formula, method, remark, result, experimental value
orthorhombic Sr3GeO(100)/cubic CdS(110) interface, r2SCAN+rVV10, -, work of separation 1.46 J/m²; minimum interfacial distance 2.50 angstrom; potential step due to the interface dipole -2.71 eV, -
Ba(110)/Mo-terminated Mo3Si(001), r2SCAN+rVV10, -, work of separation 1.86 J/m²; work of adhesion (limited to the metal's work of cohesion) 0.80 J/m²; Young contact angle θ_Y 0 deg; interfacial separation 2.12 angstrom, -
F-43m GaP(110) on Ia-3 Y2O3(110), r2SCAN+rVV10, -, work of separation 1.54 J/m²; minimum interfacial distance 1.91 angstrom; potential step due to the interface dipole 2.78 eV, -
orthorhombic Fe3Al2Si4(001)/cubic ZrO2(111) interface, r2SCAN+rVV10, this method failed a lab check: work of separation, work of separation 2.02 J/m², -
"P4/nmm LiOH(001) on Fm-3m NaH(100), fit 2", r2SCAN+rVV10, -, work of separation 0.389 J/m²; minimum interfacial distance 1.52 angstrom; potential step due to the interface dipole -1.15 eV, -
W(110)/graphite-structured C(0001), r2SCAN+rVV10, this method failed its lab check, work of separation 0.81 J/m²; work of adhesion (limited to the metal's work of cohesion) 0.81 J/m²; Young contact angle θ_Y 142 deg, "W on C (graphite): work of adhesion = 0.014 J/m² (in dry N2, not clean surfaces in vacuum; DMT contact model, AFM colloidal probe pull-off)"
monoclinic InGa3N4(010) [wurtzite (11-20)]/tetragonal Cu2CdSnS4(001) interface, r2SCAN+rVV10, -, work of separation 1.13 J/m²; minimum interfacial distance 1.92 angstrom; potential step due to the interface dipole 0.38 eV, -
P63/mcm Hf5Al3N(10-10) on Pm-3m CuAu3(110), r2SCAN+rVV10, -, work of separation 4.04 J/m²; minimum interfacial distance 2.50 angstrom; ΔΦ (film relative to the substrate) -0.17 eV, -
rhombohedral MgCN2(01-12)/hexagonal WSe2(0001) interface, r2SCAN+rVV10, -, work of separation 0.33 J/m²; minimum interfacial distance 3.23 angstrom; potential step due to the interface dipole 0.01 eV, -
orthorhombic YGe(001)/chalcopyrite MgGeP2(110) interface, r2SCAN+rVV10, this method failed a lab check: work of separation, work of separation 1.53 J/m², -
NiAl(110)/NaCl(001), r2SCAN+rVV10, this method failed a lab check: a work of adhesion's change between two substrates, work of separation 0.270 J/m²; work of adhesion (limited to the metal's work of cohesion) 0.272 J/m²; Young contact angle θ_Y 150 deg, -
"tetragonal InGaAs2(100) [zincblende (110)]/monoclinic SrBi2O4(100) interface, fit 2", r2SCAN+rVV10, -, work of separation 0.355 J/m²; minimum interfacial distance 2.24 angstrom; potential step due to the interface dipole 1.71 eV, -